crystal	symmetry	theory	result
intermetallic LiAg2Al	#225	DFT (r2SCAN)	E_hull 0.0 meV/atom; cohesive energy (E_coh) 2.95 eV/atom; DOS at EF 0.26 per eV per atom; bare electronic specific heat coefficient γ 2.44 mJ/(mol K²); theoretical density 6.68 g/cm³
ruthenium aluminum silicide (Ru3Al2Si)	#65	DFT (r2SCAN)	E_hull 0.0 meV/atom; cohesive energy (E_coh) 5.88 eV/atom; DOS at EF 0.58 per eV per atom; bare electronic specific heat coefficient γ 8.16 mJ/(mol K²); theoretical density 8.28 g/cm³
nickel niobium sulfide (NiNb4S8)	#194	DFT (r2SCAN)	E_hull 0.0 meV/atom; cohesive energy (E_coh) 5.36 eV/atom; DOS at EF 0.31 per eV per atom; bare electronic specific heat coefficient γ 9.6 mJ/(mol K²); theoretical density 4.91 g/cm³
bismuth indium telluride (BiIn4Te3)	#139	r2SCAN+rVV10	E_hull 26 meV/atom; cohesive energy (E_coh) 2.89 eV/atom; DOS at EF 0.35 per eV per atom; bare electronic specific heat coefficient γ 6.56 mJ/(mol K²); theoretical density 7.35 g/cm³; E_form (SOC) -0.308 eV/atom
Ca2Ni3Ge	P63/mmc	DFT (r2SCAN)	E_hull 74 meV/atom; cohesive energy (E_coh) 3.97 eV/atom; DOS at EF 0.67 per eV per atom; bare electronic specific heat coefficient γ 9.48 mJ/(mol K²); theoretical density 5.72 g/cm³
lanthanum niobium antimonide (La3NbSb5)	#193	r2SCAN+rVV10	E_hull 42 meV/atom; cohesive energy (E_coh) 4.80 eV/atom; DOS at EF 0.43 per eV per atom; bare electronic specific heat coefficient γ 9.09 mJ/(mol K²); theoretical density 7.47 g/cm³; E_form (SOC) -1.092 eV/atom
Hf3CTe	#63	DFT (r2SCAN)	E_hull 51 meV/atom; cohesive energy (E_coh) 6.56 eV/atom; DOS at EF 0.26 per eV per atom; bare electronic specific heat coefficient γ 3.05 mJ/(mol K²); theoretical density 12.38 g/cm³; E_form (SOC) -0.761 eV/atom
nickel tin telluride (Ni3SnTe5)	#10	DFT (r2SCAN)	E_hull 55 meV/atom; cohesive energy (E_coh) 3.36 eV/atom; DOS at EF 0.55 per eV per atom; bare electronic specific heat coefficient γ 11.61 mJ/(mol K²); theoretical density 7.66 g/cm³; E_form (SOC) -0.183 eV/atom